Calculated properties

B₆Fe₃Ni₂₀ (space group Fm3̄m, #225) was studied in DFT (r2SCAN), where its conventional cell volume (Z = 4) equals 1116 Å³ and its volume per atom equals 9.620 Å³.

Within SevenNet-l3i5 (machine-learned potential), Ni₂RhRu₂Ti₅ (space group R3̄m, #166) is found to have a unit cell volume (hexagonal axes) of 435.9 Å³ and a number of atoms in the cell of 30.

Within DFT (PBEsol), N₂WZr (space group P6̄, #174) is found to have a cell volume V of 139.9 Å³ and a number of atoms in the cell of 12.

GeSiSn (space group Imm2, #44) was studied in DFT (PBEsol), where its volume of the unit cell equals 303.0 Å³, its number of formula units Z equals 4 and its volume per atom equals 25.25 Å³.